First-principles data

1. half-Heusler YNiBi [F-43m], electron carriers: HSE06+SOC maximum power factor per unit relaxation time (PF/τ) at 300 K 20 ×10¹⁰ W/(m K² s), maximum power factor per unit relaxation time (PF/τ) at 600 K 50 ×10¹⁰ W/(m K² s), maximum power factor per unit relaxation time (PF/τ) at 900 K 84 ×10¹⁰ W/(m K² s)
2. defect zinc-blende Si3P4, holes: HSE06+SOC maximum power factor per unit relaxation time (PF/τ) at 300 K 47 ×10¹⁰ W/(m K² s), maximum power factor per unit relaxation time (PF/τ) at 600 K 120 ×10¹⁰ W/(m K² s), maximum power factor per unit relaxation time (PF/τ) at 900 K 190 ×10¹⁰ W/(m K² s)
3. tetragonal Cs3Mg2Cl7 [I4/mmm], electron carriers: r²SCAN+SOC maximum power factor per unit relaxation time (PF/τ) at 300 K 2.8 ×10¹⁰ W/(m K² s), maximum power factor per unit relaxation time (PF/τ) at 600 K 7.2 ×10¹⁰ W/(m K² s), maximum power factor per unit relaxation time (PF/τ) at 900 K 11 ×10¹⁰ W/(m K² s)
4. Ge4Te3S [P2/c], holes: HSE06+SOC maximum PF/τ at 300 K with a Seebeck coefficient of at least 100 μV/K in magnitude 27 ×10¹⁰ W/(m K² s)
5. cubic BaTe [Pm-3m], holes: r²SCAN+SOC (remark: The undoped crystal's own electrons and holes change the coefficient by 10 μV/K or more up to 10¹⁸ per cm³ at 900 K, and the second set's often at heavier doping and lower temperature too. Those values hang on the gap, and on giving electrons and holes the same relaxation time. r2SCAN usually makes a gap too narrow. HSE06 gives these bands a gap of 1.42 eV) maximum PF/τ at 300 K with a Seebeck coefficient of at least 100 μV/K in magnitude 14 ×10¹⁰ W/(m K² s)
6. orthorhombic PdPS [Pbcn], electron carriers: r²SCAN+SOC (remark: The undoped crystal's own electrons and holes change the coefficient by 10 μV/K or more up to 10¹⁸ per cm³ at 900 K, and the second set's often at heavier doping and lower temperature too. Those values hang on the gap, and on giving electrons and holes the same relaxation time. r2SCAN usually makes a gap too narrow. HSE06 gives these bands a gap of 1.80 eV) maximum power factor per unit relaxation time (PF/τ) at 300 K 16 ×10¹⁰ W/(m K² s), maximum power factor per unit relaxation time (PF/τ) at 600 K 33 ×10¹⁰ W/(m K² s), maximum power factor per unit relaxation time (PF/τ) at 900 K 50 ×10¹⁰ W/(m K² s)
7. monoclinic Cd3O2Cl2 [P21/c], electron carriers: HSE06+SOC maximum power factor per unit relaxation time (PF/τ) at 300 K 2.1 ×10¹⁰ W/(m K² s), maximum power factor per unit relaxation time (PF/τ) at 600 K 5.8 ×10¹⁰ W/(m K² s), maximum power factor per unit relaxation time (PF/τ) at 900 K 10 ×10¹⁰ W/(m K² s)
8. Cu2MgS2 [P-3m1], holes: r²SCAN+SOC maximum power factor per unit relaxation time (PF/τ) at 300 K 13 ×10¹⁰ W/(m K² s), maximum power factor per unit relaxation time (PF/τ) at 600 K 29 ×10¹⁰ W/(m K² s), maximum power factor per unit relaxation time (PF/τ) at 900 K 58 ×10¹⁰ W/(m K² s)